Simulation summary

compound; space group; functional; result
Au₃GaSi; Cmcm; r2SCAN; "interband contribution to ε2 at 0.5 eV 34; interband contribution to ε2 at 0.75 eV 27; interband contribution to ε2 at 1 eV 19; interband contribution to ε2 at 1.25 eV 22; interband contribution to ε2 at 1.5 eV 17; interband contribution to ε2 at 2 eV 13"
LaRuAl₄Si₂; P4/mmm; r2SCAN; "interband contribution to ε2 at 3 eV 17; interband contribution to ε2 at 5 eV 9.4"
NbNi₆In; P4/mmm; r2SCAN; "interband contribution to ε2 at 0.5 eV 11; interband contribution to ε2 at 0.75 eV 56; interband contribution to ε2 at 1 eV 77; interband contribution to ε2 at 1.25 eV 58; interband contribution to ε2 at 1.5 eV 61; interband contribution to ε2 at 2 eV 26"
RhB; P6₃/mmc; r2SCAN; "interband contribution to ε2 at 3 eV 21; interband contribution to ε2 at 5 eV 10"
Sr₂CuAg₃Sn₄; P4̄m2; r2SCAN; "interband contribution to ε2 at 0.5 eV 47; interband contribution to ε2 at 0.75 eV 28; interband contribution to ε2 at 1 eV 29; interband contribution to ε2 at 1.25 eV 17; interband contribution to ε2 at 1.5 eV 9.9; interband contribution to ε2 at 2 eV 6.8"
CuTi3S6; R-3; r2SCAN; "interband contribution to ε2 at 3 eV 6.7; interband contribution to ε2 at 5 eV 8.1"
Y2PdAu; P21/m; r2SCAN; "interband contribution to ε2 at 3 eV 6.7; interband contribution to ε2 at 5 eV 5.3"
CaYCu3; Cmcm; r2SCAN; "interband contribution to ε2 at 3 eV 7.0; interband contribution to ε2 at 5 eV 3.7"
Y₅SiBi₄; I4/m; r2SCAN+rVV10; "interband contribution to ε2 at 3 eV 11; interband contribution to ε2 at 5 eV 9.2"
La2MgAg4Zn3; P-4m2; r2SCAN; "interband contribution to ε2 at 3 eV 7.0; interband contribution to ε2 at 5 eV 4.8"
ScCr₂B₆; P6/mmm; r2SCAN; "interband contribution to ε2 at 0.5 eV 39; interband contribution to ε2 at 0.75 eV 36; interband contribution to ε2 at 1 eV 29; interband contribution to ε2 at 1.25 eV 30; interband contribution to ε2 at 1.5 eV 27; interband contribution to ε2 at 2 eV 19"
ScMn₃B₂; P6/mmm; r2SCAN; "interband contribution to ε2 at 0.5 eV 44; interband contribution to ε2 at 0.75 eV 25; interband contribution to ε2 at 1 eV 21; interband contribution to ε2 at 1.25 eV 22; interband contribution to ε2 at 1.5 eV 17; interband contribution to ε2 at 2 eV 17"
CaRh₄B₄; P4₂/n; r2SCAN; "interband contribution to ε2 at 3 eV 14; interband contribution to ε2 at 5 eV 8.0"
BiZr4N2S; P-6m2; r2SCAN; "interband contribution to ε2 at 0.5 eV 34; interband contribution to ε2 at 0.75 eV 49; interband contribution to ε2 at 1 eV 39; interband contribution to ε2 at 1.25 eV 36; interband contribution to ε2 at 1.5 eV 28; interband contribution to ε2 at 2 eV 21"
CaLa₂Pd₉; R3̄m; r2SCAN; "interband contribution to ε2 at 3 eV 14; interband contribution to ε2 at 5 eV 7.2"
La₈InGa₂; Immm; r2SCAN; "interband contribution to ε2 at 0.5 eV 91; interband contribution to ε2 at 0.75 eV 59; interband contribution to ε2 at 1 eV 45; interband contribution to ε2 at 1.25 eV 40; interband contribution to ε2 at 1.5 eV 37; interband contribution to ε2 at 2 eV 24"